Computed values

- NiTe2O5 (space group Pnma, no. 62): r2SCAN+U theoretical E_g 3.10 eV
- InVSbF6 (space group P3, no. 143): HSE06 theoretical E_g 2.69 eV
- NiRu2 (space group P-3m1, no. 164): HSE06 theoretical E_g 0.00 eV
- Sc3PuS4 (space group R-3m, no. 166): r²SCAN theoretical E_g 0.00 eV